Compound; Space group; Theory; Result
GaAlS3; P3c1; r²SCAN+rVV10; interlayer sliding barrier 0.34 meV/Å^2
tetragonal Sr2CuO2I2; P4/mnc; r²SCAN+U+rVV10; "interlayer sliding barrier 0.35 meV/Å^2; interlayer slip barrier (harder-to-shear interface if there are two) 0.35 meV/Å^2"